Crystal; Symmetry; Theory; Remark; Most imaginary phonon frequency [cm^-1]; Frequency of the highest phonon mode [cm^-1]
Zr3Al3C5; P63/mmc; DFT (r2SCAN); has imaginary modes; -53; 816